With r2SCAN meta-GGA, we obtain for CrZnSbTe [R3m] a density of 6.02 g/cm³, a cohesive energy of 2.59 eV per atom and a DOS at the Fermi level of 0.193 per eV per atom. With r2SCAN meta-GGA, we obtain for Ti₂W₃Si₃ [P6₃/mcm] a density of 10.64 g/cm³, an energy relative to the most stable decomposition products of 60 meV/atom, a cohesive energy of 6.35 eV per atom and a DOS at the Fermi level of 0.25 per eV per atom. Calculations on LuHg8Ga [R-3m] with r2SCAN meta-GGA yield a density of 13.05 g/cm³, an energy relative to the most stable decomposition products of 115 meV/atom, a cohesive energy of 1.13 eV per atom and a DOS at the Fermi level of 0.33 per eV per atom. With r2SCAN+rVV10, we obtain for Tl₂Cu₂SnSe₄ [Fmm2] a density of 7.39 g/cm³, an energy relative to the most stable decomposition products of 22 meV/atom and a cohesive energy of 3.40 eV per atom.